DFT results

When interstitial Li in WO3 [P21/c] is calculated with r²SCAN with HSE06 band edges, the (0/+) CTL below the CBM is 0.02 eV.

When Ca6HfO8 [Fm-3m] is calculated with DFT-PBEsol, the frequency of the lowest Γ-point optical mode (negative values denote imaginary frequencies) is 117.7 cm⁻¹, the direction-averaged optical dielectric constant is 3.684, the n_avg (long-wavelength limit, mean over directions) is 1.919 and the Δn (n_e − n_o) is 0.000.

When Ag4Ba2In3Sn [P-4m2] is calculated with DFT-r2SCAN, the mean Bader basin volume V_Bader of Ba is 28.5 Å3, the mean Bader basin volume V_Bader of Ag is 26.0 Å3, the mean Bader basin volume V_Bader of In is 26.5 Å3 and the mean Bader basin volume V_Bader of Sn is 29.4 Å3.

We ran DFT-r2SCAN on BiLaO6Sc2 [R3] (with the lattice vectors of LaBiAl2O6) (remark: without LO-TO splitting) and found that its ω_max(Γ) is 902 cm⁻¹.